Simulation summary

We ran Boltzmann equation in PET-MAD, on a structure that the potential relaxed and DFT didn't on the barium copper oxide BaCu6O4 (space group P2/c) (temperature: 300) and found that its fractional contribution of the wave-like channel to κph at T = 300 K from the BTE using a machine-learning potential (MLP) is 32.22 %, its fraction of the scattering of heat-carrying phonons arising from four-phonon (4ph) processes at 300 K in a Boltzmann transport calculation with a machine learning interatomic potential (MLIP) is 14.2 %, its MFP below which phonons contribute 50% of κ_lat at 300 K (ML potential, BTE) is 10.9 nm, its lattice contribution to the a-axis thermal conductivity at 300 K (MLFF + BTE) is 0.97 W/m-K, its κL along b at 300 K (BTE, MLIP) is 1.00 W/m-K and its κL along c at 300 K (MLIP-BTE) is 1.19 W/m-K.

We ran r²SCAN with HSE06 band edges on AlTi on amorphous Al2O3 (remark: a learned potential made the glass; doubtful) and found that its ΦBp is 4.611 eV.

We ran r²SCAN on La6CoIr2Au intermetallic (space group R3) and found that its partial DOS of La 5d states at EF per eV and La atom is 0.73, its partial DOS of La 4f states at EF per eV and La atom is 0.073, its partial DOS of Co 3d states at EF per eV and Co atom is 0.33, its partial DOS of Ir 5d states at EF per eV and Ir atom is 0.15 and its partial DOS of Au 5d states at EF per eV and Au atom is 0.047.

We ran r²SCAN+rVV10 shifted to the HSE06 gap on the sodium thallium calcium chloride Na3Tl3CaCl8 (space group R-3m) and found that its static refractive index n(0) is 1.81, its optical permittivity ε_opt is 3.27, its refractive index at 589 nm is 1.85, its long-wavelength Δn is 0.056, its refractive-index anisotropy at 589 nm is 0.061 and its Abbe number is 26.

We ran HSE06 + SOC on the silver cadmium indium selenide AgCdInSe3 (space group Cm) and found that its intrinsic S at 600 K is -387 μV/K and its intrinsic S at 900 K is -262 μV/K.

When Sn5S2SeTe2 (space group I4mm) is calculated with PET-MAD-S 1.6 (machine-learned potential), the cell volume per atom is 29 Å^3/atom.

We ran r²SCAN on ScHf5Zn6 intermetallic (space group Immm) and found that its C11 is 212 GPa, its C12 is 102 GPa, its C13 is 39.7 GPa, its C22 is 149 GPa, its C23 is 101 GPa and its C33 is 210 GPa.

We ran r²SCAN+rVV10 on amorphous B26Si26Al25Ba23 oxide (remark: a learned potential made the glass) and found that its mass density is 3.400 g/cc, its Young's modulus E is 53.962 GPa, its average coordination number of the cations is 4.745, its average distance between bonded atoms is 2.099 Å and its formation energy is -3.051 eV atom⁻¹.